First-principles data

Crystal; Space group; Method; Lightness in the CIE L*a*b* color space; Color coordinate a*; CIELAB b*; Metric chroma C*_ab
ZrRh2; P63/mmc; r2SCAN; 82; -4; 2; 4
ScZr2Te4; C2/m, monoclinic; r2SCAN+rVV10; 64; -1; 0.00; 1
SrAgGa; P6_3/mmc, hexagonal; r2SCAN; 84; 2; 2; 2
InAl2Ge2; P-3m1, trigonal; r2SCAN; 83; -1; 0.00; 1
Zr5CuGe3; P63/mcm; r2SCAN; 75; -1; 2; 3
Ba2LaPd9; R-3m; r2SCAN; 78; -1; 2; 2
Ag4Zn5Ga2; C2/m, monoclinic; r2SCAN; 92; 0.00; 1; 1
IrPt3Si4; Pm, monoclinic; r2SCAN; 71; 0.00; -2; 2
CuHf2S4; Fd-3m, cubic; r2SCAN; 66; -4; 3; 5
V2FeCoIr2Al2; P-4m2, tetragonal; r2SCAN; 76; 1; -7; 7
Sc2Ir5InB2; P4/mbm; r2SCAN; 77; -3; 5; 5
La2Cu4ZnGe3; P-4m2, tetragonal; r2SCAN; 74; 2; 0.00; 2
Ni2AuSe3; P-3m1; r2SCAN; 81; 1; 3; 3
LaMgIn2Al; I-4m2, tetragonal; r2SCAN; 81; 1; 0.00; 1
Mg2NiAu8; Immm; r2SCAN; 87; -2; 8; 8
Sc2PdCu; Fm-3m, cubic; r2SCAN; 68; 12; 21; 24
PdAuZn; Cm; r2SCAN; 81; 1; 6; 6
Hf4PdZn3; P4/mmm; r2SCAN; 79; 0.00; 4; 4
PdPtAuIn; Pmmm, orthorhombic; r2SCAN; 83; -1; 7; 7
Ba2LuCmO6; Fm-3m, cubic; r2SCAN; 34; -2; 2; 3
SrNiZn3; Pm-3m, cubic; r2SCAN; 73; 0.00; -13; 13
Ti6AuAs2; P-62m, hexagonal; r2SCAN; 78; 4; 2; 4
MgPtZn; P-62m, hexagonal; r2SCAN; 88; -1; 12; 12
Sr3Ru4Ga4; I-43m, cubic; r2SCAN; 77; 4; 15; 15